First-principles data

Mo₂CuGa₅ (Cmmm)
functional: DFT-r2SCAN
unscreened plasma energy of free electrons: 1.87 eV
least unscreened plasma energy over polarisations: 1.71 eV
lowest plasmon: 16.67 eV
sunlight absorbed by an opaque piece: 52 %
daylight through a 10 nm film: 18 %
width of hyperbolic range: 0.00 eV

Ca₂Y₂Pt₃ (R-3m)
functional: DFT-r2SCAN
unscreened plasma energy of free electrons: 3.65 eV
least unscreened plasma energy over polarisations: 3.03 eV
lowest plasmon: 10.89 eV
sunlight absorbed by an opaque piece: 43 %
daylight through a 10 nm film: 31 %
width of hyperbolic range: 0.00 eV

Co₂RuIr₂ (P-3m1)
functional: DFT-r2SCAN
unscreened plasma energy of free electrons: 6.24 eV
least unscreened plasma energy over polarisations: 3.25 eV
plasmonic quality −ε1/ε2 at 633 nm: 0.53
sunlight absorbed by an opaque piece: 24 %
daylight through a 10 nm film: 9 %
width of hyperbolic range: 0.00 eV

Sc₃Pd₂Al (P4/mmm)
functional: DFT-r2SCAN
unscreened plasma energy of free electrons: 4.59 eV
least unscreened plasma energy over polarisations: 3.40 eV
lowest plasmon: 12.14 eV
plasmonic quality −ε1/ε2 at 633 nm: 0.27
sunlight absorbed by an opaque piece: 42 %
daylight through a 10 nm film: 36 %

YScAl (P-62m)
functional: DFT-r2SCAN
unscreened plasma energy of free electrons: 2.80 eV
least unscreened plasma energy over polarisations: 1.08 eV
lowest plasmon: 13.23 eV
plasmonic quality −ε1/ε2 at 633 nm: 0.35
sunlight absorbed by an opaque piece: 46 %
daylight through a 10 nm film: 36 %

Sr₂Pd₄ZnGe₃ (P-4m2)
functional: DFT-r2SCAN
unscreened plasma energy of free electrons: 4.70 eV
least unscreened plasma energy over polarisations: 3.82 eV
lowest plasmon: 12.72 eV
plasmonic quality −ε1/ε2 at 633 nm: 0.76
sunlight absorbed by an opaque piece: 34 %
daylight through a 10 nm film: 39 %

CaNi₂P₄ (I4/mmm)
functional: DFT-r2SCAN
unscreened plasma energy of free electrons: 2.62 eV
least unscreened plasma energy over polarisations: 2.23 eV
lowest plasmon: 17.67 eV
sunlight absorbed by an opaque piece: 56 %
daylight through a 10 nm film: 35 %
width of hyperbolic range: 0.00 eV

Ta₂CTe₂ (P-3m1)
functional: r2SCAN+rVV10
unscreened plasma energy of free electrons: 2.64 eV
least unscreened plasma energy over polarisations: 1.02 eV
lowest plasmon: 20.26 eV
sunlight absorbed by an opaque piece: 52 %
daylight through a 10 nm film: 39 %
width of hyperbolic range: 0.00 eV